## intermetallic Sc2RuPt [P4/mmm]
r2SCAN results
interband ε2 at 3 eV: 11
interband ε2 at 5 eV: 13

## nowackiite (Cu6Zn3As4S12), Zn_Cu, 9b lattice site, (x, y, z) = (0.04, 0.59, 0), growth limit where this defect forms most easily
r²SCAN with HSE06 band edges results
remark: further charges may be stable
midgap formation energy: 0.93 eV

## α-quartz silica [P3221], V_O-H_i associate
HSE06 results
remark: v_O–H_i(+3) is lower with its parts further apart; v_O–H_i(+3) may not be converged
metastable (3+/2+) CTL above the VBM: 3.17 eV
metastable (3+/2+) CTL below the CBM: 4.61 eV

## Fe6AlGe [P-6m2]
r2SCAN results
log-log slope of magnetic moment versus volume: 0.83
inverse volume compressibility: 140 GPa